Computed values

With SevenNet-l3i5 (machine-learned potential), we obtain for Hf2ZrTiN4 (space group I-4m2) a c44 of 99.62 GPa, a VRH Poisson's ratio of 0.293, a longitudinal sound velocity v_l (polycrystalline) of 6.535 km s⁻¹, a v_t (polycrystal) of 3.536 km s⁻¹ and a Debye temperature (elastic) of 521.8 K. Calculations on NaGaSn2 (space group C222_1) with DFT (r2SCAN) yield a formation energy from the elements of -0.21 eV atom⁻¹. Calculations on ScGaAlN3 (space group I4mm) (under +3% shear between [110] and [001]) with DFT (LDA) yield a hole effective mass (harmonic mean over directions) of 0.334 m_e. With DFT (r2SCAN), we obtain for CaAg2As2 (space group I4/mmm) a V/N of 21.2 Å3/atom. With DFT (r2SCAN), we obtain for ThRhGe (space group Pnma) a V/N of 20.4 Å3/atom. With r2SCAN+rVV10, we obtain for TlAcTe2 (space group P6_3/mmc) a static ε_r of 18.0. Calculations on half-Heusler TaRuSb with rev-vdW-DF2 yield a calculated E_gap of 0.63 eV. Calculations on a two-dimensional (2D) nanosheet of HfPtS2Te2 (space group Pm) (2-layer stack) with PBE+D3(BJ) yield a cleavage energy E_cl of 0.55 J m-2.